DFT results

MgIn5S8 (F-43m)
functional: r²SCAN
modulus of rigidity (G): 17.7 GPa
tensile modulus: 48.8 GPa
Poisson's ratio: 0.38
D$_{calc}$: 4.37 g cm⁻³
modulus of hydrostatic compression: 66.6 GPa
universal anisotropy: 1.4

Al$_{2}$CTe (P4$_{1}$2$_{1}$2)
functional: r²SCAN
modulus of rigidity (G): 42.5 GPa
tensile modulus: 110 GPa

Mg$_{2}$WMoO$_{6}$ (P2$_{1}$/c)
functional: r²SCAN+U
modulus of rigidity (G): 87.0 GPa
tensile modulus: 227 GPa
Poisson's ratio: 0.30
D$_{calc}$: 6.52 g cm⁻³
modulus of hydrostatic compression: 191 GPa
universal anisotropy: 0.24

Zr3TiCu2 (P4mm)
functional: r²SCAN
modulus of rigidity (G): 49 GPa
tensile modulus: 129 GPa

AgTi$_{6}$S$_{12}$ (C2/m)
functional: r²SCAN
modulus of rigidity (G): 23.0 GPa
tensile modulus: 57.8 GPa
Poisson's ratio: 0.25
D$_{calc}$: 3.36 g cm⁻³
modulus of hydrostatic compression: 29.2 GPa
universal anisotropy: 6.2

Zn$_{3}$TeO$_{6}$ (C2/c)
functional: r²SCAN
modulus of rigidity (G): 52.5 GPa
tensile modulus: 141 GPa
Poisson's ratio: 0.35
D$_{calc}$: 6.07 g cm⁻³
modulus of hydrostatic compression: 152 GPa
universal anisotropy: 0.95

gruzdevite (Cu$_{6}$Hg$_{3}$Sb$_{4}$S$_{12}$)
functional: r²SCAN
modulus of rigidity (G): 24 GPa
tensile modulus: 64 GPa

ZrTi$_{4}$Ru (C2/m)
functional: r²SCAN
modulus of rigidity (G): 65.5 GPa
tensile modulus: 169 GPa
Poisson's ratio: 0.29
D$_{calc}$: 6.16 g cm⁻³
modulus of hydrostatic compression: 132 GPa
universal anisotropy: 0.04

Fe$_{2}$Ga (P6$_{2}$22)
functional: r²SCAN
modulus of rigidity (G): 50 GPa
tensile modulus: 136 GPa

Sc3Co2Ga9 (Immm)
functional: r²SCAN
modulus of rigidity (G): 70.1 GPa
tensile modulus: 172 GPa
Poisson's ratio: 0.23
D$_{calc}$: 6.63 g cm⁻³
modulus of hydrostatic compression: 105 GPa
universal anisotropy: 0.17

Ba$_{2}$Nb$_{3}$WO$_{12}$ (R$\bar{3}$m)
functional: r²SCAN+U
modulus of rigidity (G): 72.9 GPa
tensile modulus: 175 GPa
Poisson's ratio: 0.20
D$_{calc}$: 5.46 g cm⁻³
modulus of hydrostatic compression: 96.3 GPa
universal anisotropy: 0.08

TiPt$_{8}$ (I4/mmm)
functional: r²SCAN
modulus of rigidity (G): 91 GPa
tensile modulus: 246 GPa